Computed values

| compound | symmetry | functional | remark | result |
|---|---|---|---|---|
| hexagonal BaLiP | No. 194 | MACE-MPA-0 (machine-learned potential) | - | unit cell volume (6 atoms) 153.3 Å³ |
| Pt5Al | P4/mmm | DFT (PBEsol) | - | cell volume 88.31 Å³; number of formula units Z 1 |
| cubic CoAl | No. 198 | HSE06 hybrid DFT | - | unit cell volume (8 atoms) 93.22 Å³; volume per atom 11.65 Å³ |
| SrAu2Ga2 | P4/nmm | r2SCAN meta-GGA | - | volume of the conventional unit cell (10 atoms) 213.8 Å³; volume per atom 21.38 Å³ |
| monoclinic TiMoNb3Ru5 | No. 6 | DFT (PBE) | - | conventional cell volume (Z = 1) 155.1 Å³ |
| trigonal NiO | No. 164 | r2SCAN+U | - | unit cell volume 183.4 Å³; number of atoms in the cell 20 |
| orthorhombic In2GaBAs4 | No. 25 | r2SCAN meta-GGA | - | unit cell volume (8 atoms) 183.2 Å³; volume per atom 22.90 Å³ |
| monoclinic MgZnCd4O6 | No. 8 | DFT (PBE) | - | unit cell volume 363.8 Å³; number of atoms in the cell 24 |
| NaLuRuH6 | F-43m | DFT (PBEsol) | - | volume of the conventional unit cell 319.8 Å³; number of formula units Z 4; volume per atom 8.884 Å³ |
| cubic AuSnSb | No. 216 | r2SCAN meta-GGA | - | cell volume V 313.2 Å³; number of formula units Z 4 |
| monoclinic Hf2VC3 | No. 12 | r2SCAN meta-GGA | - | cell volume V 134.9 Å³; number of formula units Z 2; volume per atom 11.24 Å³ |
| monoclinic Si4GeSn3 | No. 8 | SevenNet-0 (machine-learned potential) | doubtful: it relaxed to a cell whose proportions differ from the given one's by over 8% | unit cell volume 408.6 Å³; number of formula units Z 2; volume per atom 25.54 Å³ |
| Cu3Ga | Pm-3m | DFT (PBEsol) | - | volume of the unit cell 48.19 Å³; number of atoms in the cell 4 |
| KSn2Cl5 | I4/mcm | HSE06+D3 | - | unit-cell volume (Z = 4) 844.8 Å³ |
| Li2PbF6 | P-31m | r2SCAN meta-GGA | - | cell volume V (Z = 1) 100.5 Å³ |
| trigonal GaAlAsSb | No. 156 | DFT (PBE) | - | unit cell volume 106.5 Å³; number of atoms in the cell 4 |
| triclinic LiCa2ICl4 | No. 2 | r2SCAN+rVV10 | - | unit-cell volume 477.4 Å³; number of atoms in the cell 16 |
| orthorhombic LaY3Co4 | No. 44 | r2SCAN meta-GGA | - | cell volume 342.8 Å³; number of atoms in the cell 16 |
| monoclinic Sc5Co | No. 12 | DFT (PBEsol) | - | volume of the unit cell (12 atoms) 247.4 Å³ |
| 1:2 ordered perovskite Ba3MgNb2O9 | - | r2SCAN meta-GGA | - | volume of the unit cell (15 atoms) 205.8 Å³ |
| CGeSi | C2/m | r2SCAN meta-GGA | - | unit cell volume 171.9 Å³; number of formula units Z 4; volume per atom 14.32 Å³ |
| rhombohedral Tl2Mg3Cl8 | No. 166 | r2SCAN+rVV10 | - | unit cell volume (hexagonal axes) 1042 Å³; number of formula units Z 3 |
| rhombohedral Ag2CdGa12Te20 | No. 146 | r2SCAN+rVV10 | - | cell volume V (hexagonal axes) 3277 Å³; number of atoms in the cell 105 |
| rhombohedral AgRh7 | No. 166 | r2SCAN meta-GGA | - | cell volume V (hexagonal axes, 24 atoms) 340.0 Å³ |